{"compound": "B4AsP3", "space_group": "P-43m", "method": "GFN1-xTB (tight binding)", "unit-cell volume (Z = 1) [Å³]": 98.04}
{"compound": "ordered HgSe0.5Te0.5", "space_group": "Pmmn, No. 59", "method": "DFT-r2SCAN", "unit-cell volume [Å³]": 209.1, "number of atoms in the cell": 8}
{"compound": "NbTaZr2Ge2", "space_group": "Immm, No. 71", "method": "DFT-r2SCAN", "unit-cell volume [Å³]": 223.5, "number of atoms in the cell": 12, "volume per atom [Å³]": 18.62}
{"compound": "Ga2In2As3Sb", "space_group": "Amm2, No. 38", "method": "DFT-HSE06", "unit-cell volume [Å³]": 434.8, "number of atoms in the cell": 16, "volume per atom [Å³]": 27.18}
{"compound": "Fe2MnO5", "space_group": "Cc, No. 9", "method": "r2SCAN+U", "unit-cell volume (Z = 4) [Å³]": 322.6}
{"compound": "V2CsSbO8", "space_group": "P2_1/c, No. 14", "method": "DFT-r2SCAN", "unit-cell volume [Å³]": 789.1, "number of formula units Z": 4}
{"compound": "ZnGa2GeO6", "space_group": "R3, No. 146", "method": "optB86b-vdW", "unit-cell volume (hexagonal axes, Z = 3) [Å³]": 298.7}
{"compound": "WMoS2Se2", "space_group": "P3m1", "method": "PET-OMat-S+D3(BJ) (machine-learned potential)", "unit-cell volume [Å³]": 223.4, "number of formula units Z": 2, "volume per atom [Å³]": 18.62}
{"compound": "Al4NAs3", "space_group": "Amm2, No. 38", "method": "r2SCAN-L", "unit-cell volume [Å³]": 306.1, "number of formula units Z": 2, "volume per atom [Å³]": 19.13}
{"compound": "HfAs", "space_group": "Cmcm, No. 63", "method": "BEEF-vdW", "unit-cell volume (Z = 12) [Å³]": 469.7}
{"compound": "Fe5Tl3O9", "space_group": "P-1, No. 2", "method": "DFT-r2SCAN", "unit-cell volume (Z = 1) [Å³]": 241.7, "volume per atom [Å³]": 14.22}
{"compound": "Zn2AuTi", "space_group": "Fm-3m, No. 225", "method": "HSEsol+SOC", "unit-cell volume (Z = 4) [Å³]": 235.8, "volume per atom [Å³]": 14.74}
{"compound": "AgLaPt2Al2", "space_group": "P-3m1", "method": "DFT-HSE06", "unit-cell volume (6 atoms) [Å³]": 115.9}
{"compound": "SnHfS4", "space_group": "P-42_1m, No. 113", "method": "DFT-PBE", "unit-cell volume [Å³]": 281.6, "number of formula units Z": 2}
{"compound": "MnRh3Al2", "space_group": "P4/mmm", "method": "DFT-PBEsol", "remark": "not the ground state", "unit-cell volume (6 atoms) [Å³]": 79.69}
{"compound": "Al4C2Ge", "space_group": "R3m, No. 160", "method": "PET-OMat-S (machine-learned potential)", "unit-cell volume (hexagonal axes) [Å³]": 304.0, "number of atoms in the cell": 21}
{"compound": "B2 RuZr", "space_group": "Pm-3m, No. 221", "method": "DFT-PBE", "unit-cell volume [Å³]": 34.97, "number of formula units Z": 1, "volume per atom [Å³]": 17.48}
{"compound": "AgTaNb2W4", "space_group": "C2/m", "method": "BEEF-vdW", "unit-cell volume [Å³]": 272.8, "number of atoms in the cell": 16}
{"compound": "A15 Cr3Si", "method": "DFT-PBEsol", "unit-cell volume (Z = 2) [Å³]": 89.03}
{"compound": "alpha-GaPO4", "space_group": "P3121", "method": "DFT-PBEsol", "unit-cell volume [Å³]": 233.2, "number of formula units Z": 3}
{"compound": "Ag2Al", "space_group": "Fmmm", "method": "DFT-r2SCAN", "unit-cell volume [Å³]": 196.9, "number of formula units Z": 4}
{"compound": "PtRuMg4Si2", "space_group": "P-6m2, No. 187", "method": "DFT-r2SCAN", "unit-cell volume (8 atoms) [Å³]": 135.1}
{"compound": "Mo4W3V2", "space_group": "P-3m1, No. 164", "method": "DFT-r2SCAN", "unit-cell volume (9 atoms) [Å³]": 136.7}
{"compound": "Bi4ZnLa2", "space_group": "P-4m2, No. 115", "method": "r2SCAN+rVV10", "unit-cell volume [Å³]": 212.8, "number of atoms in the cell": 7}